[r2SCAN meta-GGA] Ba3Pt4Zn2In2 in P-3m1: avg. Bader charge (Ba) = 1.29 e, avg. Bader charge (Pt) = -1.33 e, avg. Bader charge (Zn) = 0.09 e, avg. Bader charge (In) = 0.64 e
[r²SCAN+U] β-copper pyroarsenate: avg. Bader charge (Cu) = 1.33 e, avg. Bader charge (As) = 2.90 e, avg. Bader charge (O) = -1.21 e
[r²SCAN+U] Ba2UCmO6 in Fm-3m: avg. Bader charge (Ba) = 1.60 e, avg. Bader charge (U) = 2.75 e, Bader partial charge averaged over Cm sites = 2.07 e, avg. Bader charge (O) = -1.34 e
[r2SCAN meta-GGA] TlSr2IO6 in R3: avg. Bader charge (Tl) = 0.74 e, avg. Bader charge (Sr) = 1.65 e, avg. Bader charge (I) = 3.58 e, avg. Bader charge (O) = -1.27 e
[r²SCAN+U+rVV10] CsCuBr3 in C2221: avg. Bader charge (Cs) = 0.85 e, avg. Bader charge (Cu) = 0.79 e, avg. Bader charge (Br) = -0.55 e
[r²SCAN+rVV10] Rb4Ru2OCl10 in I4/mmm: avg. Bader charge (Rb) = 0.87 e, avg. Bader charge (Ru) = 1.48 e, avg. Bader charge (O) = -0.75 e, avg. Bader charge (Cl) = -0.57 e
[r2SCAN meta-GGA] Co8Ge in I4/mmm: avg. Bader charge (Co) = 0.02 e, avg. Bader charge (Ge) = -0.15 e
[r2SCAN meta-GGA] hcp cadmium in P63/mmc: avg. Bader charge (Cd) = 0.00 e